Simulation summary

With DFT (r2SCAN), we obtain for Ru2ZnGa2 (P4/mbm) a volume of the unit cell (Z = 2) of 145.4 Å³.
Calculations on ordered MgS0.2Se0.2Te0.6 (R3m) with MACE-MPA-0 (machine-learned potential) yield a volume of the unit cell (hexagonal axes) of 916.9 Å³ and a number of atoms in the cell of 30.
With WC, we obtain for Al2Pt (P4/mmm) a volume of the unit cell (Z = 1) of 52.56 Å³.
Calculations on Ba3Bi(BO3)3 (R-3) with DFT (r2SCAN) yield a volume of the unit cell (hexagonal axes) of 1409 Å³ and a number of formula units Z of 6.
Calculations on InY2AlN4 (P-4m2) with DFT (PBE) yield a volume of the unit cell of 121.8 Å³ and a number of atoms in the cell of 8.
Calculations on ordered Mg0.5Hg0.5Cl2 (P-4m2) with SevenNet-l3i5+D3(BJ) (machine-learned potential) (remark: doubtful: it relaxed to a cell whose proportions differ from the given one's by over 8%) yield a volume of the unit cell of 165.2 Å³, a number of atoms in the cell of 6 and a volume per atom of 27.53 Å³.
With PET-OMat-S (machine-learned potential), we obtain for Cd2AlAsN4 (Pmn21) a volume of the unit cell (16 atoms) of 214.0 Å³.
With GFN1-xTB (tight binding), we obtain for ordered Si0.5Ge0.5 (P-3m1) a volume of the unit cell (4 atoms) of 92.21 Å³ and a volume per atom of 23.05 Å³.
With DFT (LDA), we obtain for TaMoCo5Ni (P4/mmm) (remark: doubtful) a volume of the unit cell of 88.63 Å³ and a number of formula units Z of 1.
Calculations on ScGe2BiSe5 (R3m) with r2SCAN+rVV10 yield a volume of the unit cell (hexagonal axes) of 686.4 Å³ and a number of formula units Z of 3.
With DFT (LDA), we obtain for WPtSe4 (P2/m) a volume of the unit cell (6 atoms) of 121.5 Å³.
With DFT (r2SCAN), we obtain for Re3B (Cmcm) a volume of the unit cell of 197.5 Å³, a number of atoms in the cell of 16 and a volume per atom of 12.35 Å³.
Calculations on Si2OF6 (R-3) with DFT (r2SCAN) yield a volume of the unit cell (hexagonal axes) of 376.9 Å³ and a number of formula units Z of 3.
Calculations on Ti2WCo3Al2Ge (Pm) with DFT (r2SCAN) yield a volume of the unit cell of 121.9 Å³ and a number of atoms in the cell of 9.
Calculations on ScFe8Ga4 (I4/mmm) with DFT (r2SCAN) yield a volume of the unit cell (26 atoms) of 354.9 Å³.
With r2SCAN+rVV10, we obtain for Li2CuSb (F-43m) a volume of the unit cell of 246.7 Å³, a number of formula units Z of 4 and a volume per atom of 15.42 Å³.
Calculations on AuCu3Sn4 (P2/m) with SevenNet-l3i5 (machine-learned potential) yield a volume of the unit cell (Z = 1) of 163.4 Å³.
Calculations on Ge2SiO6 (Pnnm) with hybrid DFT (HSE06) yield a volume of the unit cell (Z = 2) of 157.5 Å³.
Calculations on Pb3Cd2S2Te3 (Cm) with PET-OMAD-S (machine-learned potential) yield a volume of the unit cell (Z = 2) of 550.7 Å³.
With DFT (PBEsol), we obtain for Sc4MnCu3 (Pmmm) a volume of the unit cell (Z = 1) of 130.4 Å³.
With GFN1-xTB (tight binding), we obtain for ordered Ga0.8Al0.2N (I-4m2) a volume of the unit cell (20 atoms) of 255.9 Å³.
Calculations on Ag2HgThTi4O12 (Immm) with r2SCANh yield a volume of the unit cell (Z = 2) of 452.8 Å³.
With DFT (PBE), we obtain for MgAg2Al (Fm-3m) a volume of the unit cell of 277.1 Å³, a number of atoms in the cell of 16 and a volume per atom of 17.32 Å³.
With PET-OMat-S (machine-learned potential), we obtain for ordered In0.25Ga0.75Sb (Amm2) a volume of the unit cell (16 atoms) of 506.7 Å³.